According to DFT (r2SCAN), orthorhombic CrRuAs (space group Pnma) has a density of states at the Fermi level of 0.033 per eV per atom.
According to DFT (r2SCAN), trigonal Mg3ZrCo8 (space group P3m1) has a density of states at the Fermi level of 0.78 per eV per atom.
According to DFT (r2SCAN), rhombohedral BaPt3 (space group R-3m) has a density of states at the Fermi level of 0.53 per eV per atom.
According to DFT (r2SCAN), rhombohedral InHfS2 (space group R-3m) has a density of states at the Fermi level of 0.40 per eV per atom.
According to DFT (r2SCAN), hexagonal Sc3MgC (space group P63/mmc) has a density of states at the Fermi level of 0.38 per eV per atom.
At the DFT (r2SCAN) level, orthorhombic Au4In3Sn (space group Pmm2) shows a density of states at the Fermi level of 0.30 per eV per atom.
According to DFT (r2SCAN), Ca3IrSn3 (space group C2/m) has a density of states at the Fermi level of 0.47 per eV per atom.
According to r2SCAN+rVV10, BaZrP (space group P4/nmm) has a density of states at the Fermi level of 0.48 per eV per atom.
At the DFT (r2SCAN) level, trigonal NiPt2Zn3 (space group P-3m1) shows a density of states at the Fermi level of 0.38 per eV per atom.
According to DFT (r2SCAN), Ba2Sr3Zn2 (space group Cmmm) has a density of states at the Fermi level of 1.03 per eV per atom.
According to DFT (r2SCAN), La6FeAl2 (space group P-62m) has a density of states at the Fermi level of 0.67 per eV per atom.
At the DFT (r2SCAN) level, monoclinic Cu2AuZn2 (space group C2/m) shows a density of states at the Fermi level of 0.23 per eV per atom.
According to DFT (r2SCAN), monoclinic Zr2RhAu6 (space group C2/m) has a density of states at the Fermi level of 0.37 per eV per atom.
According to DFT (r2SCAN), orthorhombic Cu2SnSeS2 (space group Cmc21) has a density of states at the Fermi level of 0.004 per eV per atom.
According to DFT (r2SCAN), cubic V2WMn (space group F-43m) has a density of states at the Fermi level of 0.56 per eV per atom.
According to DFT (r2SCAN), AcHg2Al2 (space group P4/nmm) has a density of states at the Fermi level of 0.31 per eV per atom.
According to DFT (r2SCAN), triclinic SrCa3Rh (space group P-1) has a density of states at the Fermi level of 0.62 per eV per atom.
According to DFT (r2SCAN), cubic TiCo10B3 (space group Fm-3m) has a density of states at the Fermi level of 0.75 per eV per atom.
At the DFT (r2SCAN) level, cubic V3Te (space group Pm-3n) shows a density of states at the Fermi level of 0.61 per eV per atom.
According to DFT (r2SCAN), rhombohedral BaNi2Rh (space group R3m) has a density of states at the Fermi level of 0.88 per eV per atom.
According to DFT (r2SCAN), La2Zn3Al5 (space group P-4m2) has a density of states at the Fermi level of 0.22 per eV per atom.
At the DFT (r2SCAN) level, IrZn (space group C2/m) shows a density of states at the Fermi level of 0.26 per eV per atom.
According to DFT (r2SCAN), rhombohedral Zr2AlN (space group R-3m) has a density of states at the Fermi level of 0.36 per eV per atom.
According to DFT (r2SCAN), tetragonal YPd5P (space group P4/mmm) has a density of states at the Fermi level of 0.32 per eV per atom.